Calculated properties

crystal & symmetry & system & functional & remark & result \\
\hline
(010) SnP2N4 surface & Cmm2 & terminated by half a layer of SnN2 over 2 P & DFT-r2SCAN & - & outward shift δz of outer Sn atoms with respect to mid-slab 0.08 Å \\
TiMo2N & P4/nmm & - & DFT-HSE06 & - & volume 12.6 Å^3/atom \\
KCaIrH6 & F-43m & - & DFT-HSE06 & - & calculated E_gap 4.59 eV \\
ordered Ge0.125Si0.875 & P-4m2 & - & DFT-r2SCAN & - & C33 162.4 GPa; C44 80.92 GPa; isotropic Poisson ratio (VRH) 0.209; empirical Vickers hardness estimate 10.24 GPa; polycrystalline longitudinal elastic wave velocity v_l 8.206 km/s; polycrystalline transverse sound velocity 4.976 km/s \\
sulvanite Cu3NbSe4 & - & free carriers (electrons) & HSE06 + spin-orbit coupling & - & Seebeck coefficient (1e+18 cm⁻³ doping, 300 K) -603 uV/K; Seebeck coefficient (1e+19 cm⁻³ doping, 300 K) -406 uV/K; Seebeck coefficient (1e+20 cm⁻³ doping, 300 K) -214 uV/K; Seebeck coefficient (1e+21 cm⁻³ doping, 300 K) -71 uV/K \\
AuGeBi & P3m1 & - & PET-OMat-S (machine-learned potential) & doubtful: it relaxed to a cell whose proportions differ from the given one's by over 8% & lowest optical-branch frequency at the BZ center (negative for an imaginary mode) 64.69 1/cm \\
PdTeICl & P-1 & temperature: 300 & HSE06+D3 & - & phonon thermal conductivity along c at 300 K from Boltzmann transport calculations with the HSE06 hybrid functional 1.40 W/m-K \\
Ag2SiS2Te & Imm2 & - & DFT (LDA) & - & hole eff. mass (directional harmonic avg.) 0.231 m_e \\